{"compound": "Ga₃Bi", "space_group": "P4mm", "method": "r2SCAN meta-GGA", "Ga 4s contribution to N(EF) in states per eV per Ga atom": 0.10, "Ga 4p contribution to N(EF) in states per eV per Ga atom": 0.25, "Bi 6s contribution to N(EF) in states per eV per Bi atom": 0.027, "Bi 6p contribution to N(EF) in states per eV per Bi atom": 0.49}
{"compound": "LiCdScCl₆", "space_group": "P3̄1c", "method": "r2SCAN shifted to the HSE06 gap", "static index of refraction (electronic only)": 1.81, "optical dielectric constant": 3.29, "index of refraction n for 589 nm light": 1.85, "long-wavelength birefringence": 0.023, "birefringence Δn at 589 nm": 0.025, "Abbe number (νd)": 33}
{"compound": "Cs₂SrP₂O₆", "space_group": "R3̄m", "method": "r2SCAN meta-GGA", "cesium electric field gradient (Vzz) [×10²¹ V/m²]": 8.53, "asymmetry parameter of the electric field gradient at Cs": 0.00, "modulus of the cesium nuclear quadrupole coupling e²Qq/h [MHz]": 0.708, "highest-frequency Cs NQR line [MHz]": 0.152, "strontium electric field gradient (Vzz) [×10²¹ V/m²]": 3.83, "asymmetry parameter of the electric field gradient at Sr": 0.00}
{"compound": "Pb0.114Ge0.886Te", "space_group": "Fm-3m", "system": "random alloy", "method": "r2SCAN+rVV10", "remark": "The cell didn't keep the structure that is given, since the atoms of one kind of site moved 0.17 Å together, so its values are those of a distorted form", "mixing enthalpy ΔH_mix [meV atom⁻¹]": -8.4, "Ω (regular solution model) [eV per shared site]": -0.166, "mass per unit volume [g/cm^3]": 6.34, "excess volume relative to Vegard's law [%]": 4.4}